a learned potential, harmonic, on a structure that the potential relaxed and DFT didn't gives TiNb3V7Mo (R3m) a lowest optical phonon at Γ (negative if imaginary) by a learned potential of 110 cm⁻¹, a highest phonon at Γ without the LO shift by a learned potential of 377 cm⁻¹, a lowest phonon among the waves that double the cell (negative if imaginary) by a learned potential of 52 cm⁻¹, a most imaginary phonon (negative, or 0 if there is none) by a learned potential of 0 cm⁻¹, a top of the phonon spectrum by a learned potential of 377 cm⁻¹ and a mean phonon frequency by a learned potential of 199 cm⁻¹.

PET-MAD, harmonic, on a structure that the potential relaxed and DFT didn't gives RuIrTaSe6 (Pmn21) a lowest optical phonon at Γ (negative if imaginary) by a learned potential of 9 cm⁻¹, a highest phonon at Γ without the LO shift by a learned potential of 315 cm⁻¹, a lowest phonon among the waves that double the cell (negative if imaginary) by a learned potential of 6 cm⁻¹, a most imaginary phonon (negative, or 0 if there is none) by a learned potential of 0 cm⁻¹, a top of the phonon spectrum by a learned potential of 315 cm⁻¹ and a mean phonon frequency by a learned potential of 160 cm⁻¹.

a learned potential, harmonic, on a structure that the potential relaxed and DFT didn't predicts that Zr3AlN (Pm-3m) has a lowest optical phonon at Γ (negative if imaginary) by a learned potential of 119 cm⁻¹, a highest phonon at Γ without the LO shift by a learned potential of 564 cm⁻¹, a lowest phonon among the waves that double the cell (negative if imaginary) by a learned potential of -105 cm⁻¹, a most imaginary phonon (negative, or 0 if there is none) by a learned potential of -105 cm⁻¹ and a top of the phonon spectrum by a learned potential of 568 cm⁻¹.

a learned potential, harmonic, on a structure that the potential relaxed and DFT didn't predicts that Ca3NF3 (Pm-3m) has a lowest optical phonon at Γ (negative if imaginary) by a learned potential of 149 cm⁻¹, a highest phonon at Γ without the LO shift by a learned potential of 409 cm⁻¹, a lowest phonon among the waves that double the cell (negative if imaginary) by a learned potential of 102 cm⁻¹, a most imaginary phonon (negative, or 0 if there is none) by a learned potential of 0 cm⁻¹, a top of the phonon spectrum by a learned potential of 565 cm⁻¹ and a mean phonon frequency by a learned potential of 260 cm⁻¹.

a learned potential, harmonic, on a structure that the potential relaxed and DFT didn't gives CuScO2 (copper scandium oxide) (R-3m) a lowest optical phonon at Γ (negative if imaginary) by a learned potential of 140 cm⁻¹, a highest phonon at Γ without the LO shift by a learned potential of 716 cm⁻¹, a lowest phonon among the waves that double the cell (negative if imaginary) by a learned potential of 48 cm⁻¹, a most imaginary phonon (negative, or 0 if there is none) by a learned potential of 0 cm⁻¹, a top of the phonon spectrum by a learned potential of 788 cm⁻¹ and a mean phonon frequency by a learned potential of 349 cm⁻¹.